Simulation summary

Q: What does WC give for the (001) surface of ZrNi4As2 in P42/mnm (3.7 Å film)?
A: The density of states within about 0.2 eV of the Fermi energy is 0.997 states/eV per atom.

Task: estimate the PBE result for Au1 Bi1 Na2 in Cmcm, No. 63.
Answer: theoretical density 6.79 g/cm^3, decomposition energy ΔE_d (compound minus competing phases) -29 meV atom⁻¹ and E_coh per atom 2.32 eV atom⁻¹

Q: What does r2SCAN+rVV10 give for LaAgTe2 in P-421m?
A: The net magnetization is 0.00 Bohr magnetons per atom.

Task: estimate the r2SCAN+rVV10 result for Ge4 K1 Pt1 Rb2 in Pmmn, No. 59.
Answer: E_form -0.30 eV atom⁻¹

Q: What does r2SCAN give for Ca2 O6 Ti1 Zr1 in R3, No. 146?
A: The volume per atom is 12.9 Å³ per atom.

Q: What does PBEsol give for Hf1 S4 Si1 in I41/amd, No. 141?
A: The hole eff. mass (directional harmonic avg.) is 0.944 m₀, the Voigt–Reuss–Hill shear modulus is 46.00 GPa, the E_Hill is 118.8 GPa, the C11 is 161.5 GPa and the C12 is 32.44 GPa.

Task: estimate the DD-r2SCANH with spin-orbit coupling result for Tl2MgCl4 in I4/mmm.
Answer: computed energy gap 5.62 eV

Q: What does PBEsol give for C5 N1 Nb6 in P-31m, No. 162?
A: The volume per atom is 10.9 Å³ per atom.

Task: estimate the r2SCAN result for K2Nb2MoO9 in P-1.
Answer: theoretical density 4.57 g/cm^3 and E_coh per atom 5.82 eV atom⁻¹

Task: estimate the r2SCAN+U result for Cl6 Cu1 Mn1 Tl2 in Cmcm, No. 63.
Answer: theoretical density 5.14 g/cm^3, decomposition energy ΔE_d (compound minus competing phases) 22 meV atom⁻¹ and D(E_F) 0.14 per eV per atom

Task: estimate the rev-vdW-DF2 result for As2 Ga1 Na1 Rb2 in Pmma, No. 51.
Answer: net magnetization 0.00 Bohr magnetons per atom

Task: estimate the r2SCAN+rVV10 result for F4 Fe2 O2 Zn1 in C2/m, No. 12.
Answer: E_form -2.24 eV atom⁻¹

Measurements on GeTe (R3m) find an electronic permittivity of 36 (295 K).
Task: estimate the r2SCAN+rVV10 with independent particles and HSE06's gap result for GeTe in Cmc21.
Answer: electronic contribution to the relative permittivity at the independent-particle level 43.15, polarization anisotropy of the absorption onset 0.25 eV, photovoltaic efficiency limit for an absorber thickness of 30 nm 17.0 % and optical absorption coefficient α at 589 nm 129.28 per μm

Task: estimate the r2SCAN result for Pb2FeSbO6 in R3.
Answer: E_form -1.46 eV atom⁻¹

Task: estimate the r2SCAN result for LiFeH2 in P4/mmm.
Answer: E_form -0.01 eV atom⁻¹

Q: What does HSE06 give for CsCl-type ScSb?
A: The computed energy gap is 0.00 eV.